{"formula": "SbTe glass (atomic ratio Sb:Te = 30:70)", "xc": "r2SCAN+rVV10", "remark": "a learned potential made the glass", "density [g/cm³]": 5.89}
{"formula": "Sb4Se3S3", "sg": "Pmc2_1", "case": "F substituting for S (F_S), on the 2b lattice site at 0.5, 0.45, 0.27", "xc": "HSE", "transition level ε(+/-) measured from the VBM [eV]": 1.32, "transition level ε(+/-) measured down from the CBM [eV]": 0.17}
{"formula": "Ra2B5O9I", "sg": "Pnn2", "case": "Be substituting for B (Be_B), 4c site (0.18, 0.3, 0.5), most favorable growth conditions for this defect", "xc": "r2SCAN with HSE06 band edges", "remark": "further charges may be stable", "energy of defect formation with the Fermi level at the gap centre [eV]": 0.83}
{"formula": "La6Si2ON", "sg": "Fm-3m", "xc": "r²SCAN", "⟨V_Bader⟩(La) [Å³]": 24.2, "⟨V_Bader⟩(Si) [Å³]": 38.7, "⟨V_Bader⟩(O) [Å³]": 11.9, "⟨V_Bader⟩(N) [Å³]": 13.3}
{"formula": "Ga4NiCo3", "sg": "P4/mmm", "xc": "r²SCAN", "Curie-Weiss temperature θ_CW [K]": 25}
{"formula": "Fe2Ta", "sg": "P6_3/mmc", "xc": "RPBE", "net magnetic moment μ [μB per atom]": 0.33}
{"formula": "CoTh2C", "sg": "Cmcm", "xc": "r²SCAN", "electronic DOS at the Fermi energy [per eV per atom]": 0.58}
{"formula": "Lu3GdS6", "sg": "P2_1/m", "case": "at 300 kelvin", "xc": "r²SCAN", "cubic anharmonic force as a percentage of the harmonic force at classical thermal displacements": 16, "% of heat-carrying phonon scattering from 4ph processes": 5, "100 × κ_C/(κ_P + κ_C)": 6}
{"formula": "VBO4", "sg": "P-1", "xc": "r²SCAN", "volume per atom [Å³/atom]": 11.8}
{"formula": "Pt3PdBa2Ge4", "sg": "P-4m2", "xc": "r²SCAN", "interband imaginary permittivity ε″ at 3 eV": 6.5, "interband imaginary permittivity ε″ at 5 eV": 6.7}
{"formula": "ScTe2", "sg": "Immm", "xc": "r2SCAN+rVV10", "modulus of elasticity in shear [GPa]": 28, "Young's modulus E [GPa]": 73}
{"formula": "Be2PbRb2F8", "sg": "R-3m", "xc": "r²SCAN", "E above hull [meV atom⁻¹]": 0.0, "cohesive energy per atom [eV per atom]": 4.65, "density [g/cm³]": 4.88, "E_form (SOC) [eV per atom]": -3.166}
{"formula": "C25H32F6NO2PRu", "sg": "P1", "xc": "HSE", "calculated band gap [eV]": 4.22}
{"formula": "Ga7Zr3", "sg": "C2/m", "xc": "r²SCAN", "enthalpy of formation [eV per atom]": -0.56}
{"formula": "2H-TaSe2", "sg": "P63/mmc", "case": "(0001) surface", "xc": "vdW-DF3-opt2", "surface formation energy [J m-2]": 0.20}
{"formula": "Mn2CdK3F9", "sg": "P-3m1", "xc": "r2SCAN+U", "number of electrons in occupied 2p states per F atom": 5.8, "centre of gravity of the occupied F 2p states with respect to the top of the valence band [eV]": -4.18}
{"formula": "SnCrS3", "sg": "P2_1/m", "xc": "r2SCAN+rVV10", "N(E_F) with SOC [per eV per atom]": 0.07}
{"formula": "In4CdP4Se", "sg": "R3m", "case": "at the lattice parameters of CdGa4P4Se", "xc": "r²SCAN", "remark": "without LO-TO splitting", "highest Γ-point phonon frequency [cm-1]": 414}
{"formula": "fluorotribromomethane", "sg": "Pnma", "case": "pressure: 4.5 GPa", "xc": "GLLB-SC", "calculated band gap [eV]": 4.95}
{"formula": "SnGaAgSe4", "sg": "I-4", "xc": "r2SCAN+rVV10", "lattice thermal conductivity along the a axis at 300 K from the Boltzmann transport equation with r2SCAN [W m-1 K-1]": 2.03, "κ_ph(300 K) parallel to b from the Peierls–Boltzmann equation at the r²SCAN level [W m-1 K-1]": 2.03, "c-axis lattice thermal conductivity at 300 K from the Boltzmann transport equation with r2SCAN [W m-1 K-1]": 2.28, "MFP below which phonons contribute 50% of κ_lat at 300 K (r²SCAN, BTE) [nm]": 64.5, "isotropic average of the lattice thermal conductivity tensor at 300 K without isotopic disorder (phonon Boltzmann equation, r2SCAN meta-GGA) [W m-1 K-1]": 2.13, "fractional four-phonon contribution to the inverse lifetime of heat-carrying phonons at 300 K from Boltzmann transport theory at the r2SCAN level [%]": 18.6}
{"formula": "Cu4MgSb", "sg": "F-43m", "xc": "r²SCAN", "number of electrons in occupied 3d states per Cu atom": 9.8, "band center ε_3d − E_F of occupied Cu states [eV]": -3.36, "number of electrons in occupied 5s states per Sb atom": 1.8, "band center ε_5s − E_F of occupied Sb states [eV]": -9.87, "number of electrons in occupied 5p states per Sb atom": 4.0, "band center ε_5p − E_F of occupied Sb states [eV]": -4.40}
{"formula": "La4GaTe2Se", "sg": "P2/m", "xc": "r2SCAN+rVV10", "absorption cross section per particle volume (C_abs/V) for a small sphere immersed in water, 400 to 700 nm [μm²/μm³]": 19, "absorption cross section per particle volume (C_abs/V) for a small sphere immersed in water, 700 to 1350 nm [μm²/μm³]": 12}
{"formula": "film of I4_1/amd YSi2(001) on C2/m Al2O3(100)", "xc": "r2SCAN+rVV10", "closest atomic contact across the interface [Å]": 2.79, "interface dipole barrier [eV]": 0.504}
{"formula": "Zn2Ca3", "sg": "P4_2/mnm", "xc": "r²SCAN", "number of electrons in occupied 3d states per Zn atom": 10, "band center ε_3d − E_F of occupied Zn states [eV]": -7.19}
{"formula": "Ce2AtBr5", "sg": "Pm", "xc": "r2SCAN+U", "size of the spin moment per cerium atom with spin-orbit interaction included [μ_B]": 0.99, "net spin moment with SOC [μB per formula unit]": 1.99}
{"formula": "CdMg2Te3", "sg": "Cc", "case": "Cd on the Te site (Cd_Te), under growth conditions most conducive to the defect, on the 4a site at (0.37, 0.09, 0.12)", "xc": "r2SCAN+rVV10 with HSE06 band edges", "formation energy at the VBM for charge state +2 [eV]": 0.12, "formation energy at the VBM for charge state +1 [eV]": 1.36, "formation energy at the VBM for charge state 0 [eV]": 2.61, "formation energy at the VBM for charge state -1 [eV]": 4.86, "formation energy at the VBM for charge state -2 [eV]": 7.65, "formation energy at the VBM for charge state -3 [eV]": 11.07}
{"formula": "Ta3V2Ru", "sg": "P4/mmm", "xc": "r²SCAN", "real part of the relative permittivity at 633 nm": -0.46, "ε″(633 nm)": 25}
{"formula": "Zn2Ni9Fe", "sg": "P4/mmm", "case": "pressure: 2.5 GPa", "xc": "r²SCAN", "lattice parameter along the a axis [Å]": 3.516, "lattice constant c [Å]": 10.52, "density [g/cm³]": 9.131, "mean nearest-neighbor separation [Å]": 2.471, "d_min(Zn–first shell) [Å]": 2.485, "largest Zn–ligand distance in the first coordination shell [Å]": 2.506}
{"formula": "BeHgS2", "sg": "Pmc21", "xc": "SCAN+rVV10", "volume per atom [Å³/atom]": 19.1}
{"formula": "Ga9Ir2", "sg": "Pc", "xc": "r²SCAN", "bare conduction-electron plasma energy E_p [eV]": 2.80, "minimum Drude plasma frequency over polarization directions [eV]": 2.27, "lowest bulk plasmon energy [eV]": 15.28, "total solar absorptance of an opaque surface [%]": 43, "T_vis of a 10 nm film [%]": 15, "hyperbolic window width [eV]": 0.00}
{"formula": "Sr3ThTe7", "sg": "Imm2", "xc": "r2SCAN+rVV10", "main component V_zz of the EFG tensor at Th [×10²¹ V/m²]": 9.47, "electric field gradient asymmetry η at the thorium nucleus": 0.51, "magnitude of the Th quadrupole coupling constant [MHz]": 712, "highest pure quadrupole resonance frequency of thorium [MHz]": 204}
{"formula": "Sc5GeS4", "sg": "I4/m", "xc": "r²SCAN", "number of electrons in occupied 3p states per S atom": 4.8, "band center ε_3p − E_F of occupied S states [eV]": -5.45}